Task: estimate the r2SCAN result for Zn4B6O12Se (space group #217) (at 300 kelvin).
Answer: lattice contribution to thermal conductivity in the isotopically pure limit 20 W m⁻¹ K⁻¹, volumetric heat capacity at constant volume 2.44 MJ/(m³ K), C_v-weighted anharmonic phonon linewidth as % of frequency 0.91 and cubic force at classical thermal amplitudes (% of harmonic) 12